skippenite (Bi2Se2Te) [R-3m] by GFN1-xTB (tight binding) -> cell volume V (hexagonal axes, 15 atoms) 409.5 Å³, volume per atom 27.30 Å³